crystal & space group & method & vibrational entropy (50 K) [J/(mol K)] & vibrational entropy (100 K) [J/(mol K)] & vibrational entropy (200 K) [J/(mol K)] & vibrational entropy (298 K) [J/(mol K)] & vibrational entropy (600 K) [J/(mol K)] & vibrational entropy (1000 K) [J/(mol K)] & experiment \\
\hline
silver aluminum selenide (AgAlSe2) & P-4m2, no. 115 & r²SCAN+rVV10 & 29.6 & 64.4 & 116.4 & 152.0 & 218.8 & 269.2 & - \\
CsGdZnTe3 & Cmcm, no. 63 & r²SCAN+rVV10 & 60.0 & 135.0 & 229.2 & 286.8 & 390.6 & 466.8 & - \\
NiAs-type nickel(II) telluride (NiTe) & P63/mmc, no. 194 & DFT (r2SCAN) & 9.6 & 30.6 & 60.4 & 79.4 & 113.8 & 139.2 & standard entropy = 80.1 J/(mol K) (298 K) \\
HoCuIn & P-62m, no. 189 & DFT (r2SCAN) & 17.1 & 50.1 & 95.7 & 124.2 & 175.8 & 213.9 & - \\
ScInO3 & P63/mmc, no. 194 & DFT (r2SCAN) & 5.0 & 22.0 & 61.5 & 96.5 & 172.5 & 233.5 & - \\
KPrSiSe4 & P21, no. 4 & r²SCAN+rVV10 & 43.4 & 110.6 & 205.8 & 268.8 & 386.4 & 474.6 & - \\
Cs2PdAs2 & Cmcm, no. 63 & r²SCAN+rVV10 & 56.5 & 117.0 & 193.5 & 241.0 & 327.0 & 390.5 & - \\
KCaBr3 & Pnma & r²SCAN+rVV10 & 46.0 & 104.0 & 180.5 & 228.0 & 314.0 & 377.0 & - \\
Sr2LaBiO6 & R-3, no. 148 & DFT (r2SCAN) & 28 & 86 & 190 & 269 & 428 & 552 & - \\
barium gallate (BaGa2O4) & Ama2, no. 40 & DFT (r2SCAN) & 19.6 & 55.3 & 118.3 & 168.7 & 274.4 & 359.1 & - \\
ScTaSi2O8 & I-4m2, no. 119 & DFT (r2SCAN) & 5 & 29 & 98 & 167 & 330 & 469 & - \\
Cs2Cu2TiSe4 & P42/mcm, no. 132 & r²SCAN+rVV10 & 62.1 & 154.8 & 282.6 & 366.3 & 519.3 & 632.7 & - \\
Ca2NbMoO6 & P21/c, no. 14 & r²SCAN+U & 8 & 41 & 123 & 194 & 346 & 468 & - \\
TmHg & Pm-3m & DFT (r2SCAN) & 27.0 & 55.4 & 88.4 & 108.0 & 142.6 & 168.0 & - \\
brownmillerite Sr2MnGaO5 & - & r²SCAN+U & 12.6 & 51.3 & 132.3 & 198.9 & 337.5 & 448.2 & - \\
Cd2BeO3 & Cmc21, no. 36 & DFT (r2SCAN) & 15.0 & 41.4 & 89.4 & 129.6 & 218.4 & 291.0 & - \\